First-principles data

| compound | symmetry | case | theory | remark | result |
|---|---|---|---|---|---|
| tetragonal SrRhPdSn2 | I-4m2, no. 119 | - | DFT (r2SCAN) | - | principal EFG component V_zz at the Sr site -2.85 ×10²¹ V/m²; asymmetry parameter η of the Sr EFG tensor 0.00; magnitude of the Sr quadrupole coupling constant 21.0 MHz; highest ν_NQR(Sr) 3.51 MHz; principal EFG component V_zz at the Rh site -2.79 ×10²¹ V/m²; asymmetry parameter η of the Rh EFG tensor 0.00 |
| monoclinic AuGe13Si17P | Pm, no. 6 | - | DFT (r2SCAN) | - | bulk elastic modulus 85 GPa |
| monoclinic Pb2NpCl8 | C2/m, no. 12 | - | r²SCAN+rVV10 shifted to the HSE06 gap | - | direct absorption onset at α = 1 μm⁻¹ 3.27 eV; computed absorption onset relative to the band gap 0.12 eV; direct absorption onset at α = 10 μm⁻¹ 4.55 eV; direct contribution to the absorption coefficient at 589 nm 0.00 per μm; ideal solar cell efficiency for a 0.5 μm thick absorber with direct absorption only 1.4 % |
| tetragonal Y2CrGaC | P4/mmm, no. 123 | - | DFT (r2SCAN) | - | Drude plasma energy ħΩ_p 2.59 eV; RMS Fermi velocity 3.36 ×10⁵ m/s; figure of merit ρ_0λ 27.4 ×10⁻¹⁶ Ω m²; minimum unscreened plasma frequency 2.09 eV; highest plasma frequency ω_p in any direction 3.38 eV; ρ_0λ along the best axis 17.1 ×10⁻¹⁶ Ω m² |
| AuCuF6 | R-3 | - | PET-MAD-S 1.6 (machine-learned potential) | - | lowest ω_opt(Γ) (< 0 if imaginary) 90.75 cm⁻¹ |
| monoclinic CuSeO4 | C2/c, no. 15 | absolute temperature 600 K | DFT (r2SCAN) | - | κ_L 2.7 W/(m K); lattice thermal conductivity without isotope scattering 2.7 W/(m K); polycrystalline lattice thermal conductivity (100 nm grain size) 2.2 W/(m K); thermal diffusivity α (lattice only) 1.0 mm²/s; heat capacity at constant volume (C_v) 2.62 MJ/(m³ K); heat-capacity-weighted anharmonic phonon linewidth as a percentage of frequency 5.9 |
| orthorhombic Ti5Ru6Ga | Immm, no. 71 | - | DFT (r2SCAN) | - | average volume per atom 14.2 Å^3/atom |
| trigonal Ba2TiVS6 | P-3m1, no. 164 | - | r²SCAN + spin-orbit coupling | - | μ_orb of V (spins ∥ a) -0.016 μB; μ_orb of V (spins ∥ [0.50 1 0.15]) -0.017 μB |
| tetragonal Ag3SbS4 | I-42m, no. 121 | Ag vacancy hopping, ion charge: 1, path: the easiest | r²SCAN on a learned potential's paths | - | E_m 0.40 eV |
| tetragonal BiMnPtO6 | P42nm, no. 102 | - | DFT (r2SCAN) | - | absolute value of the spin moment μ_S at the Mn site (SOC included) 2.96 μB |
| cubic La4IrAg | F-43m, no. 216 | - | DFT (r2SCAN) | metallic, and in good metals electrons carry most of the heat | B/G 8.59; longitudinal speed of sound 2.72 km s⁻¹; shear-wave speed c_s 0.86 km s⁻¹; mean sound velocity v_m 0.98 km s⁻¹; Debye temperature (Θ_D) 95 K; minimum lattice thermal conductivity 0.26 W/(m K) |
| cubic CaPt4Au | F-43m, no. 216 | - | DFT (r2SCAN) | - | shear modulus 59.1 GPa; Young's modulus 159 GPa; Poisson's ratio 0.34; theoretical density 15.8 g/cm³; B 168 GPa; universal anisotropy index A^U 0.46 |
| monoclinic Zr2PtSi2 | C2/m, no. 12 | - | DFT (r2SCAN) | - | lightness in the CIE L*a*b* color space 76; a* coordinate in CIELAB color space 0.00; CIE b* 5; chroma in the CIE L*a*b* colour space 5 |
| 4H-SiC/amorphous Ti0.7Sr0.3O1.7 interface | - | - | DFT (r2SCAN) | a learned potential made the glass | insulator mass density ρ 3.71 g/cm³; optical dielectric constant of the insulator 3.97 |
| monoclinic FeCH3PO3·H2O | P21, no. 4 | - | r²SCAN+rVV10 | - | first-order pressure coefficient of the electronic gap -16.0 meV/GPa; computed derivative of the band gap with respect to ln V 0.31 eV; computed volume deformation potential of the minimum direct band gap 0.40 eV; volume dependence of the magnetic moment, ∂ln m/∂ln V 0.01; B 19.5 GPa |
| tetragonal Nb4Co5As5 | I-4, no. 82 | - | DFT (r2SCAN) | - | B/G 1.93; longitudinal speed of sound 6.08 km s⁻¹; shear-wave speed c_s 3.36 km s⁻¹; mean sound velocity v_m 3.75 km s⁻¹; Debye temperature (Θ_D) 444 K; minimum lattice thermal conductivity 1.1 W/(m K) |